Computed values

Formula	Symmetry	Functional	Remark	Result
4H-RhBaO3	-	r²SCAN	-	largest atomic magnetic moment 0.53 Bohr magnetons; saturation magnetization 0.17 T; abs((N_↑ − N_↓)/(N_↑ + N_↓)) at E_F 98 %; energy by which FM order is favored over the best competing order 16 meV per magnetic atom
CoSeO4·5H2O	P-1	r²SCAN+U	the magnetic order is undecided	largest atomic magnetic moment 2.64 Bohr magnetons; saturation magnetization 0.18 T; energy by which FM order is favored over the best competing order 0.0 meV per magnetic atom
La2TiVO6	P21/c	r²SCAN+U	-	largest atomic magnetic moment 2.04 Bohr magnetons; saturation magnetization 0.00 T; energy by which FM order is favored over the best competing order -18 meV per magnetic atom
MnPt4	Cmmm	r²SCAN	-	largest atomic magnetic moment 4.09 Bohr magnetons; saturation magnetization 0.77 T; abs((N_↑ − N_↓)/(N_↑ + N_↓)) at E_F 23 %; energy by which FM order is favored over the best competing order 10.8 meV per magnetic atom
CrVF7	P-1	r²SCAN+U+rVV10	-	largest atomic magnetic moment 2.40 Bohr magnetons; saturation magnetization 0.00 T; energy by which FM order is favored over the best competing order -7 meV per magnetic atom
AlRuO3	P21/c	r²SCAN	-	largest atomic magnetic moment 0.88 Bohr magnetons
V2TaZrSe6	P21/m	r²SCAN+rVV10	-	largest atomic magnetic moment 2.13 Bohr magnetons; saturation magnetization 0.00 T; abs((N_↑ − N_↓)/(N_↑ + N_↓)) at E_F 0.00 %; energy by which FM order is favored over the best competing order -66 meV per magnetic atom
WAsO4	Pmm2	r²SCAN+rVV10	-	largest atomic magnetic moment 0.05 Bohr magnetons; saturation magnetization 0.04 T; abs((N_↑ − N_↓)/(N_↑ + N_↓)) at E_F 28 %
AlFeMgTe4	P3m1	r²SCAN	-	largest atomic magnetic moment 3.45 Bohr magnetons; saturation magnetization 0.00 T; energy by which FM order is favored over the best competing order -285 meV per magnetic atom
MnReGe2	P21/m	r²SCAN	the magnetic order is undecided	largest atomic magnetic moment 3.45 Bohr magnetons; saturation magnetization 0.00 T; abs((N_↑ − N_↓)/(N_↑ + N_↓)) at E_F 0.00 %; energy by which FM order is favored over the best competing order -3 meV per magnetic atom
Fe2SnGe	P3m1	r²SCAN	the magnetic order is undecided	largest atomic magnetic moment 2.68 Bohr magnetons; saturation magnetization 0.51 T; abs((N_↑ − N_↓)/(N_↑ + N_↓)) at E_F 7 %; energy by which FM order is favored over the best competing order -4 meV per magnetic atom
CoCs2SiO4	Cmc21	r²SCAN+U	-	largest atomic magnetic moment 2.47 Bohr magnetons; saturation magnetization 0.00 T; energy by which FM order is favored over the best competing order -2 meV per magnetic atom